Simulation summary

| formula | symmetry | functional | remark | total magnetic moment per formula unit [μB] |
|---|---|---|---|---|
| Ca2TiO4 (calcium titanium oxide) | No. 61 | hybrid DFT (HSE06) | - | 0.00 |
| VNbO4 (vanadium niobium oxide) | No. 65 | PBE+rVV10L | other calculations of this phase find no net moment | 1.82 |
| U2N3 | P-3m1 | HISS | - | 3.0 |
| TiNbRu2 | Fm-3m | r2SCAN+rVV10 | - | 0.00 |
| Y-Ni-Pt compound YNi4Pt | No. 65 | DFT (r2SCAN) | - | 1.85 |
| LaPd4Au | F-43m | DFT (r2SCAN) | - | 0.00 |
| Zr5Ir4Co | P4/mmm | DFT (r2SCAN) | another spin order may be lower | 1.10 |
| Zn2GeSe4 | No. 121 | hybrid DFT (HSE06) | - | 0.00 |
| Na2Ti4O9 | P21/m | DFT (r2SCAN) | - | 0.00 |
| Tm3Ga2Ge3 (thulium gallium germanide) | No. 63 | DFT (r2SCAN) | 4f moments left out | 0.00 |
| W-Mn-Pt compound WMn2Pt | No. 123 | DFT-PBEsol | another spin order may be lower | 1.80 |
| Cu3Ni2Au2O8 (copper nickel gold oxide) | No. 2 | r2SCAN+U | - | 1.00 |